Within r²SCAN, Au₂InGaO₄ (Pmma, orthorhombic) is found to have a lowest optical phonon at the zone centre (negative if imaginary) of 38.83 cm⁻¹, a mean lattice thermal conductivity at 300 K of 12.35 W/(m K) and a mean lattice thermal conductivity at 300 K with a single isotope of each element of 12.37 W/(m K).
Within PBEsol, Ti₂GaO (R3m, rhombohedral) is found to have a lowest optical phonon at the zone centre (negative if imaginary) of 122.2 cm⁻¹.
Within PET-MAD-S 1.6 (machine-learned potential), Ag6Al (I4/mmm) is found to have a lowest optical phonon at the zone centre (negative if imaginary) of 50.87 cm⁻¹.
TiIrRhCu (Pmmm) was studied in PBEsol, where its lowest optical phonon at the zone centre (negative if imaginary) equals 141.3 cm⁻¹, its electron-phonon coupling constant λ equals 0.410 and its electrons' mean free path at 300 K equals 4.351 nm.
ordered Si₀.₅Ge₀.₅Cl₂ (Pmn2₁, orthorhombic) was studied in r2SCAN+D3(BJ), where its lowest optical phonon at the zone centre (negative if imaginary) equals 14.35 cm⁻¹.
Ba3P2O2Te6 (P-3m1) was studied in PBEsol, where its lowest optical phonon at the zone centre (negative if imaginary) equals -63.34 cm⁻¹.
Within r²SCAN, MnP-type palladium monosilicide (Pnma, orthorhombic) (under uniaxial strain of -2.4% in the [001] direction) is found to have a lowest optical phonon at the zone centre (negative if imaginary) of 84.39 cm⁻¹.
Y2AsN (P4/mmm) (at 5 GPa) was studied in WC, where its lowest optical phonon at the zone centre (negative if imaginary) equals -155.3 cm⁻¹.
Within PBEsol, Li4AgCl5 (R3m) (+2% uniaxial strain along [1-100]) is found to have a lowest optical phonon at the zone centre (negative if imaginary) of 20.75 cm⁻¹, a mean electronic relative permittivity of 2.802 and a long-wavelength refractive index (mean over directions) of 1.674.
Sr2CdO2Br2 (C2/m) was studied in PBEsol, where its lowest optical phonon at the zone centre (negative if imaginary) equals 60.57 cm⁻¹, its mean electronic relative permittivity equals 3.967 and its long-wavelength refractive index (mean over directions) equals 1.992.
Within GFN1-xTB (tight binding), 1T-NbSe2 (P-3m1) is found to have a lowest optical phonon at the zone centre (negative if imaginary) of 102.8 cm⁻¹.
titanium dioxide-II (under uniaxial strain of +2.4% in the [010] direction) was studied in r²SCAN, where its lowest optical phonon at the zone centre (negative if imaginary) equals 144.4 cm⁻¹, its mean electronic relative permittivity equals 6.618 and its long-wavelength refractive index (mean over directions) equals 2.573. Experimentally, unstrained TiO2 (anatase, I41/amd) has a refractive index of 2.56 (single crystal, at 589 nm, natural mineral). Experimentally, unstrained TiO2 (rutile, P42/mnm) has an electronic permittivity of 7.3 (square of refractive index).
Within HSE06, A15 V₃Au (+2.4% (001) biaxial strain, out-of-plane dimension fixed) is found to have a lowest optical phonon at the zone centre (negative if imaginary) of 97.46 cm⁻¹.
WRh₂Al (P4/mmm, tetragonal) was studied in PET-MAD-S 1.6 (machine-learned potential), where its lowest optical phonon at the zone centre (negative if imaginary) equals 124.0 cm⁻¹.
Within r2SCAN+D3(BJ), Tl₂O₂ClI (Pmm2, orthorhombic) (+2.4% isotropic strain within the (001) plane) is found to have a lowest optical phonon at the zone centre (negative if imaginary) of 27.74 cm⁻¹.
Within PET-OMat-S (machine-learned potential), Mo₂Ru₃Ni (P3m1, trigonal) (+2.25% shear deformation between [112̄0] and [11̄00]) is found to have a lowest optical phonon at the zone centre (negative if imaginary) of 65.26 cm⁻¹.